Simulation summary

PET-MAD-S 1.6 (machine-learned potential) predicts that Sn3C3Si2 (P3m1) has a unit cell volume (Z = 1) of 133.2 Å³.
r²SCAN gives BaMnTaN3 (P21/c) a unit cell volume (24 atoms) of 387.1 Å³.
r2SCANh predicts that RbSc(SeO3)2 (P63mc) has a unit cell volume of 333.8 Å³, a number of formula units Z of 2 and a volume per atom of 16.69 Å³.
r²SCAN gives CuNi2In intermetallic (Cmcm) a unit cell volume (16 atoms) of 207.4 Å³ and a volume per atom of 12.96 Å³.
r²SCAN predicts that In4P2AsBi (R3m) has a unit cell volume (hexagonal axes) of 703.4 Å³, a number of atoms in the cell of 24 and a volume per atom of 29.31 Å³.
r²SCAN predicts that the hafnium tantalum vanadium nitride Hf2TaV3N6 (R32) has a unit cell volume (hexagonal axes, Z = 3) of 357.2 Å³ and a volume per atom of 9.922 Å³.
EAM (force field) gives Zr4AgCu intermetallic (I422) a unit cell volume of 240.3 Å³ and a number of atoms in the cell of 12.
r²SCAN gives the potassium bismuth fluoride KBi2F7 (R-3m) a unit cell volume (hexagonal axes) of 507.6 Å³ and a number of atoms in the cell of 30.
PET-OMAD-S (machine-learned potential) predicts that Pd3In intermetallic (Pm-3m) has a unit cell volume of 62.55 Å³, a number of formula units Z of 1 and a volume per atom of 15.64 Å³.
PBE gives S (P3121) (remark: doubtful) a unit cell volume (3 atoms) of 102.1 Å³ and a volume per atom of 34.02 Å³.
r²SCAN predicts that Mg4CuIn intermetallic (I422) has a unit cell volume of 248.3 Å³ and a number of atoms in the cell of 12.
PET-OMat-S (machine-learned potential) predicts that LaZnCd intermetallic (P63/mmc) has a unit cell volume of 153.0 Å³ and a number of atoms in the cell of 6.